* Mg2HfIn3 in Cmmm, #65: r2SCAN computed band gap with spin-orbit coupling 0.00 eV